Simulation summary

| Crystal | Space group | Functional | Remark | Result |
|---|---|---|---|---|
| tetragonal zircon VBiO4 | I4_1/amd | revTPSS | - | volume of the conventional unit cell (Z = 4) 347.9 Å³ |
| Ba3ZrTi2O9 | Amm2 | rigid-ion Morse (force field) | doubtful | volume of the conventional unit cell 406.1 Å³; number of formula units Z 2 |
| Pb4SeTe3 | R-3m | GGA-PBE | - | volume of the conventional unit cell (hexagonal axes, 24 atoms) 813.5 Å³ |
| La2LuSn | P4/mmm | r²SCAN | - | volume of the conventional unit cell 120.0 Å³; number of atoms in the cell 4 |
| Hf2N | I4_1/amd | MS-PBEl | - | volume of the conventional unit cell 184.9 Å³; number of formula units Z 4 |
| Pt2AgGa2 | P4/mbm | r²SCAN | - | volume of the conventional unit cell 157.5 Å³; number of formula units Z 2; volume per atom 15.75 Å³ |
| CoCaO2 | P4/mmm | GGA-PBEsol | - | volume of the conventional unit cell (Z = 1) 44.58 Å³ |
| B5N4As | I-4m2 | GFN1-xTB (tight binding) | - | volume of the conventional unit cell 145.3 Å³; number of formula units Z 2 |